Simulation summary

Co4Sn6Te3S3 (R-3) (temperature: 300) was studied in Boltzmann equation in PET-MAD, on a structure that the potential relaxed and DFT didn't, where its directionally averaged lattice contribution to the thermal conductivity at 300 K (MLFF + BTE) equals 1.33 W/m-K, its κ$_{ph}$ at 300 K along the most thermally conductive direction, from the BTE using a machine learning potential (MLP) equals 1.44 W/m-K, its smallest eigenvalue of κ$_{lat}$ (ML potential, phonon BTE, T = 300 K) equals 1.28 W/m-K, its highest-to-lowest directional ratio of lattice thermal conductivity κ$_{l}$ at 300 K obtained by solving the BTE with a machine learning potential (MLP) equals 1.12, its directionally averaged lattice thermal conductivity κ$_{L}$ of the isotopically pure crystal at 300 K from the phonon BTE with an ML potential equals 1.35 W/m-K and its average phonon linewidth-to-frequency ratio at 300 K from the Boltzmann transport equation with a machine-learned interatomic potential equals 1.74 %.

Within Boltzmann equation in PET-MAD, on a structure that the potential relaxed and DFT didn't, cesium sodium antimonide (Cs$_{2}$NaSb) (#160) (temperature: 300) is found to have a directionally averaged lattice contribution to the thermal conductivity at 300 K (MLFF + BTE) of 0.76 W/m-K, a κ$_{ph}$ at 300 K along the most thermally conductive direction, from the BTE using a machine learning potential (MLP) of 0.85 W/m-K, a smallest eigenvalue of κ$_{lat}$ (ML potential, phonon BTE, T = 300 K) of 0.57 W/m-K, a highest-to-lowest directional ratio of lattice thermal conductivity κ$_{l}$ at 300 K obtained by solving the BTE with a machine learning potential (MLP) of 1.50, a directionally averaged lattice thermal conductivity κ$_{L}$ of the isotopically pure crystal at 300 K from the phonon BTE with an ML potential of 0.76 W/m-K and an average phonon linewidth-to-frequency ratio at 300 K from the Boltzmann transport equation with a machine-learned interatomic potential of 3.35 %.

Within Boltzmann equation in PET-MAD, on a structure that the potential relaxed and DFT didn't, K$_{3}$Ag$_{3}$Ba$_{3}$P$_{4}$Se$_{16}$ (#199) (temperature: 300) is found to have a directionally averaged lattice contribution to the thermal conductivity at 300 K (MLFF + BTE) of 0.44 W/m-K, a κ$_{ph}$ at 300 K along the most thermally conductive direction, from the BTE using a machine learning potential (MLP) of 0.44 W/m-K, a smallest eigenvalue of κ$_{lat}$ (ML potential, phonon BTE, T = 300 K) of 0.44 W/m-K, a highest-to-lowest directional ratio of lattice thermal conductivity κ$_{l}$ at 300 K obtained by solving the BTE with a machine learning potential (MLP) of 1.00, a directionally averaged lattice thermal conductivity κ$_{L}$ of the isotopically pure crystal at 300 K from the phonon BTE with an ML potential of 0.44 W/m-K and an average phonon linewidth-to-frequency ratio at 300 K from the Boltzmann transport equation with a machine-learned interatomic potential of 6.19 %.

Within Boltzmann equation in PET-MAD, on a structure that the potential relaxed and DFT didn't, K$_{7}$NaGe$_{6}$Si$_{2}$ (#205) (temperature: 300) is found to have a directionally averaged lattice contribution to the thermal conductivity at 300 K (MLFF + BTE) of 0.48 W/m-K, a κ$_{ph}$ at 300 K along the most thermally conductive direction, from the BTE using a machine learning potential (MLP) of 0.48 W/m-K, a smallest eigenvalue of κ$_{lat}$ (ML potential, phonon BTE, T = 300 K) of 0.48 W/m-K, a highest-to-lowest directional ratio of lattice thermal conductivity κ$_{l}$ at 300 K obtained by solving the BTE with a machine learning potential (MLP) of 1.00, a directionally averaged lattice thermal conductivity κ$_{L}$ of the isotopically pure crystal at 300 K from the phonon BTE with an ML potential of 0.49 W/m-K and an average phonon linewidth-to-frequency ratio at 300 K from the Boltzmann transport equation with a machine-learned interatomic potential of 3.67 %.